AgScTe₂ (space group P3̄m1) was studied in r2SCAN meta-GGA, where its unit cell volume equals 106.1 Å³, its number of formula units Z equals 1 and its volume per atom equals 26.52 Å³.
211 MAX phase AlTa₂C was studied in MS-PBEl, where its unit-cell volume equals 114.1 Å³, its number of formula units Z equals 2 and its volume per atom equals 14.26 Å³.
Within HSE06 hybrid DFT, Cr₂Ti₂C₃ (space group C2/m) is found to have a conventional cell volume (Z = 2) of 142.2 Å³.
C5H13Cl3N2Zn (space group P21) was studied in r²SCAN+D3(BJ) (remark: doubtful: the cell isn't fully relaxed), where its conventional cell volume (Z = 2) equals 512.3 Å³.
FeRa₄O₅ (space group Cmcm) was studied in r²SCAN+U, where its cell volume V (40 atoms) equals 860.8 Å³.
CuCr₂O₁₂S₂ (space group P2₁/c) was studied in r2SCAN meta-GGA, where its volume of the unit cell equals 818.7 Å³, its number of formula units Z equals 4 and its volume per atom equals 12.04 Å³.
Within DFT (PBEsol), LiYbO2 (space group I41/amd) is found to have a unit cell volume (16 atoms) of 187.2 Å³ and a volume per atom of 11.70 Å³.
Mn₄HfPb₅O₁₅ (space group Cmm2) was studied in PBE+U, where its unit cell volume equals 634.0 Å³ and its number of formula units Z equals 2.
Within DFT (PBEsol), AlGa₂In₃Sb₆ (space group C2) is found to have a unit cell volume of 758.5 Å³ and a number of atoms in the cell of 24.
Zn₂AgMg (space group I4̄m2) was studied in DFT-LDA, where its volume of the conventional unit cell (Z = 2) equals 120.8 Å³.
Within SevenNet-l3i5 (machine-learned potential), BiCu₃Se₄ (space group Pmn2₁) is found to have a unit cell volume of 382.6 Å³, a number of atoms in the cell of 16 and a volume per atom of 23.91 Å³.
Within r2SCAN meta-GGA, Co₃Fe (space group Pm3̄m) is found to have a volume of the unit cell of 44.24 Å³ and a number of atoms in the cell of 4.
Within DFT-LDA, SnHfS₂Te₂ (space group P3̄m1) is found to have a unit cell volume of 146.7 Å³ and a number of formula units Z of 1.
Within DFT (PBEsol), Nb7Cr (space group Cmmm) is found to have a unit cell volume of 267.6 Å³ and a number of atoms in the cell of 16.
Within PET-OMAD-S (machine-learned potential), SnGeSi₄ (space group P3m1) is found to have a cell volume of 135.5 Å³ and a number of formula units Z of 1.
Ba3PbHf2O9 (space group P4/mmm) was studied in PBE+rVV10L, where its volume of the conventional unit cell equals 228.2 Å³ and its number of atoms in the cell equals 15.
Within HSE06 hybrid DFT, Sr₃SiO (space group Pnma) is found to have a volume of the conventional unit cell of 512.4 Å³ and a number of formula units Z of 4.
Al₂Ag₃La₃ (space group Cm) was studied in r2SCAN meta-GGA, where its cell volume V (Z = 8) equals 1587 Å³.
Within PET-OMat-S (machine-learned potential), BaTaO3 (space group Pm-3m) is found to have a unit cell volume (5 atoms) of 70.28 Å³.
Within DFT (PBEsol), Sr₂Mg₂SiSn (space group P2₁/m) is found to have a unit cell volume of 327.3 Å³ and a number of formula units Z of 2.
Within MACE-MPA-0 (machine-learned potential), HgZn₃Mg₄Se₂Te₆ (space group Cm) is found to have a conventional cell volume of 1001 Å³ and a number of atoms in the cell of 32.
RhHgF₆ (space group R3̄) was studied in DFT (PBEsol), where its conventional cell volume (hexagonal axes) equals 336.9 Å³ and its number of formula units Z equals 3.
Within r2SCAN meta-GGA, Rh₄ZrY₃ (space group P4/mmm) is found to have a unit cell volume of 155.4 Å³ and a number of formula units Z of 1.
Within TPSS, YNi2Ge (space group R-3m) is found to have a unit-cell volume (hexagonal axes) of 196.5 Å³ and a number of atoms in the cell of 12.